Simulation summary

* MnB₂O₄F [P3₂, trigonal]: PBE+U unit-cell volume 257.8 Å³, number of atoms in the cell 24, volume per atom 10.74 Å³
* GaAlNP [P3m1]: MS-B86bl unit-cell volume 63.27 Å³, number of atoms in the cell 4
* Al3InN4 [P-43m]: PET-MAD-S 1.6 (machine-learned potential) unit-cell volume (8 atoms) 92.68 Å³
* BaSnS₂ [C2/c, monoclinic]: DFT (PBEsol) unit-cell volume (Z = 4) 456.8 Å³
* ordered Mg₀.₂Hg₀.₈S [I-4, tetragonal]: PET-MAD-S 1.6+D3(BJ) (machine-learned potential) unit-cell volume (20 atoms) 500.5 Å³
* Mn₃O₂F₄ [C2, monoclinic]: r2SCAN+U unit-cell volume (Z = 4) 416.9 Å³
* Ta₂WMoN₄ [Pmm2, orthorhombic]: MACE-MPA-0 (machine-learned potential) unit-cell volume 83.04 Å³, number of formula units Z 1, volume per atom 10.38 Å³
* Ag₂CO₃ [P2₁/m, monoclinic]: HSE06+D3 unit-cell volume (12 atoms) 148.8 Å³, volume per atom 12.40 Å³
* SnMo₃Se₈ [Imm2, orthorhombic]: GFN1-xTB (tight binding) unit-cell volume (Z = 2) 488.3 Å³, volume per atom 20.35 Å³
* SiGeN2O [P21]: SevenNet-l3i5 (machine-learned potential) unit-cell volume 131.4 Å³, number of atoms in the cell 10
* In₂Al₂N₃P [C2, monoclinic]: PET-OMAD-S (machine-learned potential) unit-cell volume 236.1 Å³, number of atoms in the cell 16
* TaNb2MoP4 [Pmm2]: OFR2 unit-cell volume 123.1 Å³, number of formula units Z 1
* Tl2SnPbBr6 [R3]: SevenNet-l3i5 (machine-learned potential) unit-cell volume (hexagonal axes, Z = 3) 1196 Å³, volume per atom 39.87 Å³
* γ'-MoC: DFT (PBEsol) unit-cell volume (Z = 4) 81.80 Å³, volume per atom 10.23 Å³
* Ti₅Nb₈ [I4/m, tetragonal]: DFT (PBEsol) unit-cell volume (Z = 2) 445.6 Å³
* LiScTi₂O₆ [Pmc2₁, orthorhombic]: DFT (r2SCAN) unit-cell volume (Z = 2) 203.0 Å³
* Sr₆LaCr(BO₃)₆ [R-3, rhombohedral]: hybrid DFT (HSE06) unit-cell volume (hexagonal axes, 96 atoms) 1228 Å³, volume per atom 12.79 Å³
* Sr₂PdZnN [P4/mmm, tetragonal]: DFT (PBEsol) unit-cell volume (Z = 1) 104.1 Å³, volume per atom 20.83 Å³
* lonsdaleite-type Sn: AM05 unit-cell volume (4 atoms) 142.6 Å³, volume per atom 35.65 Å³
* AgZn [R-3m, rhombohedral]: PBE+D4 unit-cell volume (hexagonal axes, Z = 3) 94.32 Å³, volume per atom 15.72 Å³
* NaLiCrAs [P4/nmm, tetragonal]: DFT (r2SCAN) unit-cell volume 133.4 Å³, number of atoms in the cell 8
* CdZn3O4 [P3m1]: PET-OMAD-S+D3(BJ) (machine-learned potential) unit-cell volume 100.3 Å³, number of formula units Z 1
* CuHg₂AlTe₄ [I-42m, tetragonal]: DFT (r2SCAN) unit-cell volume 499.1 Å³, number of atoms in the cell 16
* GaPO4 [C2/m]: DFT (r2SCAN) unit-cell volume (24 atoms) 267.3 Å³